DFT results

| formula | space group | theory | magnetic moment [μB per atom] |
|---|---|---|---|
| Ga2NiCoY | I-4m2, no. 119 | r2SCAN | 0.00 |